Compound; Space group; Method; Result
NaLiH4O2BrI; Pm; rMGGAC; calculated VBM–CBM gap 5.14 eV
Ca2Ir3CuGe4; P-4m2; r2SCAN meta-GGA; "hyperbolic bandwidth 0.00 eV; mean imaginary dielectric constant ε₂ due to interband transitions at wavelengths of 800 to 2500 nm 46"
Ca2Pd4Ga3Sn; P-4m2; r2SCAN meta-GGA; "ħω_p 4.77 eV; root mean square (RMS) electron velocity on the Fermi surface 6.08 ×10⁵ m/s; electrical resistivity times electron MFP 14.0 ×10⁻¹⁶ Ω m²; minimum unscreened plasma frequency 3.88 eV; Drude plasma energy (maximum over directions) 5.16 eV; best-axis ρλ 11.6 ×10⁻¹⁶ Ω m²"
Ta4MnRu; Pmmn; PET-OMat-S (machine-learned potential); lowest zone-center optical phonon frequency (negative if imaginary) 59.01 cm-1